Crystal	Space group	System	Functional	Remark	Result
Li3NbO4 (lithium niobium oxide)	P2/c	holes	HSE06 + SOC	-	absolute Seebeck coefficient S(T = 600 K) at doping level N = 1e+18 cm⁻³ 805 μV/K; absolute Seebeck coefficient S(T = 600 K) at doping level N = 1e+19 cm⁻³ 607 μV/K; absolute Seebeck coefficient S(T = 600 K) at doping level N = 1e+20 cm⁻³ 409 μV/K; absolute Seebeck coefficient S(T = 600 K) at doping level N = 1e+21 cm⁻³ 218 μV/K
HfZr2Ni4Si4 (hafnium zirconium nickel silicide)	Immm	-	DFT-r2SCAN	-	Si 3p electron count per atom (filled states) 3.1; barycentre of the filled part of the Si 3p band referenced to the Fermi energy -3.88 eV
Y-Pt-Au-Ga compound Y2Pt4AuGa3	P-4m2	-	DFT-r2SCAN	-	volume per atom 18.6 A^3/atom
PuHI2	R3m	-	r²SCAN+rVV10	-	elastic tensor component C11 78.5 GPa; elastic tensor component C12 17.1 GPa; elastic tensor component C13 7.0 GPa; elastic tensor component C33 32.3 GPa; elastic tensor component C44 7.4 GPa; elastic tensor component C14 1.6 GPa
Ge2Sn7C3	Cm	-	PET-MAD-S 1.6 (machine-learned potential)	without LO-TO splitting	highest phonon wavenumber at q = 0 (without LO–TO splitting) 640 cm⁻¹
Sc2PrBaTlSe2S4	Cc	-	DFT-r2SCAN	-	heat of formation -1.99 eV/atom
La-Mg-Ag compound LaMg11Ag	C2/m	(010)-oriented surface, terminated by 2 Mg over 2 Mg and 2 Mg and, on the other side, terminated by 2 Mg over 2 Mg and LaMgAg	DFT-r2SCAN	-	average surface energy of the two slab faces 0.92 J m-2; average tensile surface stress (τ_11 + τ_22)/2 0.3 N/m
Ca4YSe5	I4/m	-	r²SCAN+rVV10	-	heat of formation -2.26 eV/atom
Tl3ZnAsSe4	P1	-	DFT (LDA)	doubtful: the gap is so narrow that the bands may be crossed or inverted	calculated band gap 0.09 eV
amorphous Ti33.33O66.67 (at.%)	-	holes trapped by the film itself, site-to-site average	DFT-HSE06	this method failed its lab check; a learned potential made the glass	Anderson effective correlation energy U for the +1 charge state -1.05 eV
Y-Zr-Ir compound Y2ZrIr2	Immm	-	DFT-r2SCAN	-	unscreened Drude plasma energy 3.81 eV; lowest of the three principal unscreened plasma energies 2.59 eV; lowest plasmon frequency 13.94 eV; negative of the ratio of the real to the imaginary part of the permittivity at 633 nm 0.07; opaque-surface solar absorptance α_sol 42 %; VLT (10 nm film) 23 %
CdHgTeS	R3m	holes	HSE06 + SOC	-	peak thermoelectric power factor per relaxation time at 300 K 4.2 ×10¹⁰ W/(m K² s); peak thermoelectric power factor per relaxation time at 600 K 9.4 ×10¹⁰ W/(m K² s); peak thermoelectric power factor per relaxation time at 900 K 14 ×10¹⁰ W/(m K² s)